Simulation summary

At the GGA-PBEsol level, Sc<sub>8</sub>C<sub>5</sub>F<sub>3</sub> (space group P-4m2) shows a unit cell volume of 198.4 Å³, a number of formula units Z of 1 and a volume per atom of 12.40 Å³.